1. Sr2Ga2Ge3 [Cmcm]: DFT-r2SCAN ωp 3.72 eV, Fermi velocity vF (rms) 6.08 ×10⁵ m/s, product of electrical resistivity ρ and carrier mean free path λ 23.5 ×10⁻¹⁶ Ω m², ħω_p,min 2.93 eV, ωp,max 4.18 eV, ρλ product along the best axis 18.8 ×10⁻¹⁶ Ω m²